Computed values

## half-Heusler MnPtSn
PET-OMATPES (a learned potential that was trained on r2SCAN), at its own relaxed structure and not DFT's results
unit-cell volume: 239.5 Å³
number of atoms in the cell: 12

## Ca2Li8AsP3 (Pm)
PET-OMat-S (machine-learned potential) results
unit-cell volume: 237.4 Å³
number of formula units Z: 1